DFT results

Compound & Space group & System & Method & Remark & Result \\
\hline
LuCu2O4 & I41/a & - & vdW-DF2 & - & DOS within ~0.4 eV of EF 0.378 states/eV per atom; spin polarization around the Fermi energy 32.67 %; maximum spin magnetic moment on a single atom 0.249 μB \\
ScZr9In2 & P4/mmm & neutral Zr vacancy (site 3 of 4), 24-atom cell & MS0 & - & DOS within ~0.4 eV of EF 1.068 states/eV per atom \\
CaPtSi & P4/nmm & - & SG4 & - & DOS within ~0.4 eV of EF 0.656 states/eV per atom \\
La2Fe17 & R-3m & - & PBEsol & - & DOS within ~0.4 eV of EF 1.425 states/eV per atom; spin polarization around the Fermi energy -5.32 %; maximum spin magnetic moment on a single atom 2.442 μB \\
Zr4InTe8 & R-3m & neutral N interstitial, 26-atom cell & PBEsol & - & DOS within ~0.4 eV of EF 0.358 states/eV per atom \\
Ag3AsO4 & P-43n, No. 218 & Mn-on-Ag substitution, 1 in 12 & r²SCAN & - & DOS within ~0.4 eV of EF 0.051 states/eV per atom; spin polarization around the Fermi energy -0.82 %; total spin moment per cell 4.996 μB; maximum spin magnetic moment on a single atom 4.260 μB \\
TiMo3Se7Te & P1, No. 1 & neutral O interstitial, 24-atom cell & HSE06 & doubtful: the average over energy may be far from the value at the Fermi level itself, and can even change the other way & DOS within ~0.4 eV of EF 0.069 states/eV per atom \\
CoAgPtNiAl4 & Pmmm, No. 47 & 1 + 1 superlattice & optB88-vdW & - & DOS within ~0.4 eV of EF 0.438 states/eV per atom; spin polarization around the Fermi energy -4.89 %; maximum spin magnetic moment on a single atom 0.263 μB \\
Ag8PdZnAl2 & P4mm, No. 99 & middle pair & SCAN+rVV10 & - & DOS within ~0.4 eV of EF 0.285 states/eV per atom \\
Ca2Zn3Al & P6_3/mmc, No. 194 & - & PBEsol & - & DOS within ~0.4 eV of EF 0.404 states/eV per atom \\
SrMg5In6 & Cmmm, No. 65 & - & HSE06 & - & DOS within ~0.4 eV of EF 0.349 states/eV per atom \\
Co8InGaAl6 & Fmmm & - & r²SCAN & - & DOS within ~0.4 eV of EF 0.520 states/eV per atom \\
ZrTi3S4Se4 & Cm, No. 8 & - & vdW-DF-C09 & - & DOS within ~0.4 eV of EF 0.308 states/eV per atom \\
W3MoCu2Al10 & P4/mmm, No. 123 & -0.5% biaxial strain in the (001) plane & PBEsol & doubtful: the average over energy may be far from the value at the Fermi level itself, and can even change the other way & DOS within ~0.4 eV of EF 0.175 states/eV per atom \\
CrNi2Al & Pm-3m, No. 221 & - & r²SCAN & not the ground state & DOS within ~0.4 eV of EF 0.750 states/eV per atom; spin polarization around the Fermi energy 13.53 %; maximum spin magnetic moment on a single atom 3.038 μB \\
ordered Hf0.2Zr0.8C & C2/m, No. 12 & neutral C vacancy defect (site 1 of 3), 30-atom cell & r²SCAN & - & DOS within ~0.4 eV of EF 0.145 states/eV per atom \\